Simulation summary

La2Mg3Cu9 in C222 by r2SCAN => volume 16.6 Å³ per atom
Cu₂ZnSiSe₃S in Cm by r2SCAN + SOC (remark: The undoped crystal's own electrons and holes change the coefficient by 10 μV/K or more up to 10¹⁸ per cm³ at 900 K, and the second set's often at heavier doping and lower temperature too. Those values hang on the gap, and on giving electrons and holes the same relaxation time. r2SCAN usually makes a gap too narrow. HSE06 gives these bands a gap of 1.75 eV) => undoped Seebeck coefficient (600 K) -564 μV/K, undoped Seebeck coefficient (900 K) -386 μV/K
CuAgSn in R3̄m by vdW-DF2 => density of states within about 0.2 eV of the Fermi level 0.301 states/eV per atom
Sr₂Cu₂HfSe₅ in C2/m by PBEsol => theoretical band gap 0.00 eV
orthorhombic Na₂S₅(110) deposited on cubic SrTiO₃(100) by r2SCAN+rVV10 => work of separation 0.561 J/m², shortest distance across 2.32 Å, interface dipole -0.683 eV
Zn₃Al₂S₆ in R3 by r2SCAN (remark: without LO-TO splitting) => highest zone-center phonon frequency 441 cm⁻¹
La₂RuRh₃P₄ in P4̄m2 by r2SCAN => mean Bader charge (La) 1.58 e, mean Bader charge (Ru) -0.15 e, mean Bader charge (Rh) -0.41 e, mean Bader charge (P) -0.44 e
B2 HoMg(111) deposited on InSe(0001) (P6₃/mmc) by r2SCAN+rVV10 => shortest distance across 2.54 Å, interface dipole -2.54 eV
Zr₃NbC₂N₂ in R3̄m by r2SCAN => wavelength (dip in reflectance) 470 nm, reflectance (dip in reflectance) 18 %
Sc₅GaSb₃ in Pnma by r2SCAN => mean Bader charge (Sc) 1.47 e, mean Bader charge (Ga) -1.91 e, mean Bader charge (Sb) -1.81 e
CoPd₂Te₂ in Ibam by r2SCAN => quadrupole coupling size (Pd) 53.9 MHz, highest NQR line (Pd) 14.4 MHz, field gradient Vzz (Te) -10.6 ×10²¹ V/m², field gradient's asymmetry (Te) 0.14
rock salt rubidium fluoride in Fm3̄m by rVV10 => lattice constant a 5.632 Å [lab value: a = 5.651 Å (rock-salt)]
TaNb2Au in P4/nmm, (001) surface by r2SCAN (remark: on (001), O next to Au, H to Au and Ta) => energy of H2O's fragments side by side in r2SCAN 0.24 eV
YScMg₂ in P4/mmm by r2SCAN => magnetisation 0.047 T, spin polarisation at Fermi level 16 %
MgZn7Pd4O12 in P-4m2 by r2SCAN => net magnetic moment 0.00 μB per atom
Sc₄InSeS₂ in P2/m by r2SCAN => bulk modulus 84 GPa